Simulation summary

r2SCAN with HSE06 band edges gives silicon substituting for phosphorus in cobalt triphosphide (Im-3) (Δμ at the growth limit of lowest defect ΔHf) an E_form (EF at midgap) of -0.13 eV.
r2SCAN+rVV10 predicts that KNaPt(CN)4·3H2O (Cc) has a stiffness matrix element C44 of 7.2 GPa, a stiffness matrix element C55 of 13.0 GPa, a stiffness matrix element C66 of 8.7 GPa, a stiffness matrix element C15 of 11.2 GPa, a stiffness matrix element C25 of 3.8 GPa and a stiffness matrix element C35 of 0.5 GPa.
r2SCAN gives a neutral Co-on-Al antisite in Mn3Co4Al (I4/mmm) (32-atom cell) an avg. 1NN radial relaxation around the defect (+ outward, − inward) of -0.058 Å and a largest host-atom relaxation distance of 0.058 Å.
r2SCAN+rVV10 predicts that CaBi (P4/mmm) has a reflectance at 450 nm of 27 %, a reflectance at 550 nm of 64 %, a reflectance at 633 nm of 74 % and a reflectance at 650 nm of 74 %.
rVV10 predicts that a sheet of TiSn3S3Se5 (Pm) (2 layers) has an energy of cleavage of 0.4 J m⁻².
PBEsol gives ZrPt2O6 (P-31m) (remark: without LO-TO splitting) a top zone-centre optical mode of 735 cm⁻¹.
r2SCAN gives BiPtTeO6 (P-31c) a small-sphere absorption in water over the 400–700 nm range of 5.8 μm²/μm³ and a small-sphere absorption in water over the 700–1350 nm range of 14 μm²/μm³.
r2SCAN gives a (211)-oriented surface of Ba2CaReO6 (P-1) (O termination above O and Ba2CaReO2) a mean in-plane tensile surface stress of 0.2 N/m.
r2SCAN gives Cu2ZnSiTe2Se2 (Fmm2) a band gap pressure coefficient of 20.4 meV/GPa, a computed derivative of the band gap with respect to ln V of -1.27 eV, a computed volume deformation potential of the minimum direct band gap of -1.61 eV and an incompressibility K of 62.5 GPa.
HSE06 predicts that CsK3Cl4 (Cmmm) (+1.5% biaxial strain parallel to (010)) has a computed energy gap of 6.1 eV.
r2SCAN gives terbium mononitride (Fm-3m) (for T = 600 K) a frequency ω at which the normalized cumulative κL of 100 nm grains reaches 50% of 125 cm⁻¹ and a frequency ω at which the normalized cumulative κL of 100 nm grains reaches 90% of 351 cm⁻¹.
r2SCAN gives a (101)-oriented surface of Ca2MgRh4Ge3 (P-4m2) (2 Ca termination above RhGe and, on the other side, MgRh termination above RhGe) a surface energy averaged over both terminations of 1.30 J m⁻² and a mean direction-averaged surface stress (tensile positive) of 1.1 N/m.